First-principles data

Within r2SCAN, Na2Ca3B5O8(SO4)2(OH)2Cl [C2/c] is found to have an average second-order on-site IFC of Na atoms of 40 N/m, an average second-order on-site IFC of Ca atoms of 111 N/m, an average second-order on-site IFC of H atoms of 274 N/m, an average second-order on-site IFC of B atoms of 590 N/m, an average second-order on-site IFC of S atoms of 1267 N/m and an average second-order on-site IFC of Cl atoms of 58 N/m. Rb5KCl6 [C2/m] was studied in r2SCAN+rVV10, where its Bader partial charge averaged over Rb sites equals 0.85 e, its Bader partial charge averaged over K sites equals 0.86 e and its Bader partial charge averaged over Cl sites equals -0.85 e. C14H14F3NO2 [P-1, no. 2] was studied in r2SCAN+rVV10, where its mh* along [110] equals 1.1 m₀ and its hole effective mass mh* at 11° to the [1−10] axis equals 2.5 m₀. NiGa2SnO6 [R3] was studied in HSE06, where its calculated Eg equals 3.52 eV. BaIrGa3 [Imma, no. 74] was studied in r2SCAN, where its Ba 5d projected DOS at the Fermi level (states/eV per Ba atom) equals 0.14, its Ir 5d projected DOS at the Fermi level (states/eV per Ir atom) equals 0.38, its Ga 4s projected DOS at the Fermi level (states/eV per Ga atom) equals 0.028 and its Ga 4p projected DOS at the Fermi level (states/eV per Ga atom) equals 0.22. Within r2SCAN+U, Sr2NpMoO6 [P21/c, no. 14] is found to have a calculated minimum vertical gap between the valence and conduction bands of 1.17 eV and a calculated electronic band gap Eg with SOC included of 1.04 eV. NbFe4Cu [F-43m, no. 216] was studied in r2SCAN, where its μ0M equals 1.17 T and its spin polarization at the Fermi level equals -61 %. Holes in PrBO3 [Pnma] was studied in HSE06, where its maximum PF/τ at 300 K equals 14 ×10¹⁰ W/(m K² s), its maximum PF/τ at 600 K equals 31 ×10¹⁰ W/(m K² s) and its maximum PF/τ at 900 K equals 44 ×10¹⁰ W/(m K² s).